Simulation summary

[r2SCAN+U] AgFe4F14 (Pnnm, #58): cell volume (38 atoms) = 468.9 Å³
[PET-OMAD-S+D3(BJ) (machine-learned potential)] HYO2 (Pnma, #62): cell volume = 183.6 Å³, number of formula units Z = 4
[r2SCAN+U] ZnFeRuO4 (Imma, #74): cell volume = 304.4 Å³, number of formula units Z = 4
[r²SCAN] Sr2Pt3O8 (C2/m, #12): cell volume (26 atoms) = 329.7 Å³
[r²SCAN] Ba2SrFeN3 (R-3, #148): cell volume (hexagonal axes) = 2691 Å³, number of atoms in the cell = 126
[SCAN] BaGa2H2 (P-3m1, #164): cell volume (5 atoms) = 88.05 Å³, volume per atom = 17.61 Å³
[r²SCAN] MoTi2NbN4 (R3m): cell volume (hexagonal axes) = 239.3 Å³, number of atoms in the cell = 24
[PET-OMat-S+D3(BJ) (machine-learned potential)] Cd5Mg2STe6 (Cm, #8): cell volume (Z = 2) = 911.4 Å³
[HSE06] WIrTiAl (F-43m, #216): cell volume = 239.0 Å³, number of atoms in the cell = 16
[PBEsol] Pt4Ag (R-3m, #166): cell volume (hexagonal axes, Z = 3) = 228.9 Å³
[CHGNet 0.3.0 (machine-learned potential)] KNiP3O9 (R3, #146): cell volume (hexagonal axes) = 637.5 Å³, number of formula units Z = 3
[PBEsol] Ti2Ir2SiGe (P-6m2, #187): cell volume = 86.58 Å³, number of formula units Z = 1
[PBEsol+D3] Ga5InP4Sb2 (P3m1, #156): cell volume = 282.1 Å³, number of atoms in the cell = 12
[PBEsol] K2BaMgPt (P4/nmm, #129): cell volume = 436.1 Å³, number of atoms in the cell = 10, volume per atom = 43.61 Å³
[MACE-MPA-0 (machine-learned potential)] Cd2BiCl (R3m, #160) (remark: doubtful: it relaxed to a cell whose proportions differ from the given one's by over 8%): cell volume (hexagonal axes) = 429.9 Å³, number of atoms in the cell = 12
[PBEsol] MgF2 (Imma, #74): cell volume = 217.5 Å³, number of atoms in the cell = 12